* In4Al2PSb5 (P3m1): PET-OMAD-S (machine-learned potential) unit-cell volume 372.2 Å³, number of formula units Z 1
* NiPtSi (P4/nmm): r²SCAN volume of the conventional unit cell 75.84 Å³, number of atoms in the cell 6, volume per atom 12.64 Å³
* Ga4SiGeS2 (I-4): HSE volume of the conventional unit cell 352.1 Å³, number of atoms in the cell 16, volume per atom 22.00 Å³
* Cd2Hg8Se3STe6 (Pm): r²SCAN volume of the unit cell (20 atoms) 654.4 Å³
* ScAlN2 (R-3m): rev-vdW-DF2 unit cell volume (hexagonal axes) 118.8 Å³, number of formula units Z 3
* Ti4CdC3 (P6_3/mmc): r²SCAN volume of the conventional unit cell 200.6 Å³, number of formula units Z 2
* diyttrium trisulfide (P2_1/m): SOGGA volume of the conventional unit cell (Z = 2) 236.9 Å³
* Au5ZnGa (Cmcm): r²SCAN unit-cell volume (Z = 4) 485.0 Å³